| crystal | symmetry | theory | result |
|---|---|---|---|
| Sc3Zr2Si3 | P63/mcm | r²SCAN | field gradient Vzz (Sc) -2.52 ×10²¹ V/m²; field gradient's asymmetry (Sc) 0.70; quadrupole coupling size (Sc) 13.4 MHz; highest NQR line (Sc) 2.73 MHz; field gradient Vzz (Zr) -2.21 ×10²¹ V/m²; field gradient's asymmetry (Zr) 0.00 |
| cadmium metaarsenate | P-31m | r²SCAN | field gradient Vzz (O) -12.5 ×10²¹ V/m²; field gradient's asymmetry (O) 0.62; quadrupole coupling size (O) 7.74 MHz; highest NQR line (O) 2.18 MHz |
| SrPtGa6 | P4/mmm | r²SCAN | field gradient Vzz (Sr) 2.97 ×10²¹ V/m²; field gradient's asymmetry (Sr) 0.00; quadrupole coupling size (Sr) 21.9 MHz; highest NQR line (Sr) 3.65 MHz |
| Tl2Ni(H2P2O7)2·2H2O | P-1 | r2SCAN+U+rVV10 | field gradient Vzz (Tl) -6.38 ×10²¹ V/m²; field gradient's asymmetry (Tl) 0.07; field gradient Vzz (Ni) -1.56 ×10²¹ V/m²; field gradient's asymmetry (Ni) 0.47; quadrupole coupling size (Ni) 6.12 MHz; highest NQR line (Ni) 3.17 MHz |